{"compound": "tetragonal Zr-Cd compound ZrCd2", "space_group": "#139", "method": "PET-OMAD-S (machine-learned potential)", "unit cell volume (6 atoms) [Å³]": 121.7}
{"compound": "tetragonal hafnium zirconium nitride (Hf4ZrN4)", "space_group": "#87", "method": "r2SCAN", "unit cell volume (Z = 2) [Å³]": 233.6}